DFT results

Nd2Ni7P4 (space group Pmn21)
functional: PBEsol
energy of the highest-frequency phonon mode: 55 meV

Sc2Ti2N3 (space group C2/m)
functional: r2SCAN
energy of the highest-frequency phonon mode: 77 meV

h-GaTe, holes
functional: PBEsol on HSE06 bands+SOC
energy of the highest-frequency phonon mode: 35 meV

TiRhPdCu (space group Pmmm)
functional: r2SCAN
energy of the highest-frequency phonon mode: 37 meV

La₈As₄PS₃ (space group R3̄m, rhombohedral)
functional: r2SCAN
energy of the highest-frequency phonon mode: 30 meV

Sc₃Cu₄Ge₂Si₂ (space group Immm, orthorhombic)
functional: r2SCAN
energy of the highest-frequency phonon mode: 49 meV

Ti2SnC MAX phase (space group P63/mmc)
functional: PBEsol+SOC
energy of the highest-frequency phonon mode: 78 meV

NiCuAuZn (space group Pmmm)
functional: PBEsol+SOC
energy of the highest-frequency phonon mode: 30 meV

MgZrBi (space group P4/nmm, tetragonal)
functional: r2SCAN
energy of the highest-frequency phonon mode: 31 meV

Ti₇NbN₈ (space group Fm3̄m, cubic)
functional: r2SCAN
energy of the highest-frequency phonon mode: 78 meV

MgAl₂Si₂ (space group P3̄m1, trigonal)
functional: r2SCAN
energy of the highest-frequency phonon mode: 51 meV

ordered Sr₀.₅Ca₀.₅GaSi (space group P6₃/mmc, hexagonal)
functional: r2SCAN
energy of the highest-frequency phonon mode: 44 meV

Sc3AgGa5 (space group P-62m)
functional: r2SCAN
energy of the highest-frequency phonon mode: 30 meV

La₃SnTe₂ (space group Immm, orthorhombic)
functional: PBEsol+SOC
energy of the highest-frequency phonon mode: 18 meV